Calculated properties

Cs3Sc2Cl9 [R-3c] | r2SCAN+rVV10 | isochoric heat capacity (50 K): 148 J/(mol K) | isochoric heat capacity (100 K): 244 J/(mol K) | isochoric heat capacity (200 K): 311 J/(mol K) | isochoric heat capacity (298 K): 330 J/(mol K) | isochoric heat capacity (600 K): 344 J/(mol K) | isochoric heat capacity (1000 K): 347 J/(mol K)
Pd14VSc [P4/mmm, #123] | r2SCAN | energy above hull: 25 meV/atom | cohesive energy: 4.43 eV/atom | states at Fermi level: 1.04 per eV per atom | unenhanced Sommerfeld coefficient: 39.0 mJ/(mol K²) | density: 10.97 g/cm³
LaMg4Ge3 [P4/mmm] | PBEsol | lowest optical phonon at the zone centre (negative if imaginary): 68.00 cm⁻¹ | mean linear thermal expansion coefficient at 300 K: 15.61 10⁻⁶/K | mean Grüneisen parameter at 300 K: 1.548 | heat capacity at constant pressure at 300 K: 192.48 J/(mol K) | entropy at 298.15 K: 265.84 J/(mol K)
Co2N [Cmmm, #65] | r2SCAN | energy above hull: 204 meV/atom | cohesive energy: 4.55 eV/atom | states at Fermi level: 0.28 per eV per atom | unenhanced Sommerfeld coefficient: 2.01 mJ/(mol K²) | density: 7.81 g/cm³; vs observed: Co2N (Pnnm): density 7.66 g/cm³ (X-ray density)